Calculated properties

- TiV2Al (P4/mmm): DFT-r2SCAN E_above_hull 90 meV atom⁻¹, cohesion energy 4.60 eV per atom, total density of states (TDOS) at EF 0.73 per eV per atom, bare electronic specific heat coefficient γ 6.92 mJ/(mol K²), density ρ 4.85 g cm⁻³
- Rh4MnCa2Ge3 (P-4m2): DFT-r2SCAN E_above_hull 4 meV atom⁻¹, cohesion energy 4.84 eV per atom, total density of states (TDOS) at EF 0.38 per eV per atom, bare electronic specific heat coefficient γ 8.9 mJ/(mol K²), density ρ 7.14 g cm⁻³
- Mo3Ti3Sb2 (R32): DFT-r2SCAN E_above_hull 7 meV atom⁻¹, cohesion energy 4.86 eV per atom, total density of states (TDOS) at EF 0.48 per eV per atom, bare electronic specific heat coefficient γ 9.04 mJ/(mol K²), density ρ 8.41 g cm⁻³, E_form (SOC) -0.355 eV per atom
- Fe3O16P2 (C2/m): r²SCAN+U E_above_hull 171 meV atom⁻¹, total density of states (TDOS) at EF 0.09 per eV per atom, bare electronic specific heat coefficient γ 4.4 mJ/(mol K²), density ρ 3.22 g cm⁻³